LaPtSb (space group P63mc); r2SCAN+rVV10; unit cell volume 311.6 Å³; number of atoms in the cell 12
Zr2AgCu (space group P4mm); PBEsol; cell volume V 72.54 Å³; number of formula units Z 1